First-principles data

Calculations on ZrMgN2 in I41/amd, no. 141 with phonons at Γ and the response to a field (r2SCAN) yield a static relative permittivity supplied to AMSET of 51.1 and an effective polar phonon energy of 80 meV.